We ran r²SCAN+rVV10 with HSE06 band edges on I4/mmm Bi2O2Se(101) on P-3m1 SnSe2(0001) and found that its Ev(Bi₂O₂Se) - Ev(SnSe₂) is 0.732 eV.